First-principles data

| Compound | Symmetry | System | Theory | Remark | Defect formation energy at mid-gap [eV] |
|---|---|---|---|---|---|
| Sr2GaTaO6 | I4/m | Ga on Ta's site, in the growth that favours it most | r2SCAN with HSE06 band edges | - | -0.81 |
| sulvanite-type Cu<sub>3</sub>VTe<sub>4</sub> | - | Mo<sub>V</sub>, at the defect's most favorable μ limit | r2SCAN+rVV10 with HSE06 band edges | further charges may be stable | 0.25 |
| ferroelectric SrBi<sub>2</sub>Ta<sub>2</sub>O<sub>9</sub> | - | F<sub>O</sub>, Wyckoff position 4a at (0, 0.21, 0.48), chemical potentials most favourable to the defect | r2SCAN with HSE06 band edges | further charges may be stable | -0.61 |
| ordered Ga<sub>0.25</sub>Al<sub>0.75</sub>As | P-43m, cubic | V<sub>Al</sub>, at the defect's most favorable μ limit | r2SCAN with HSE06 band edges | further charges may be stable | 2.96 |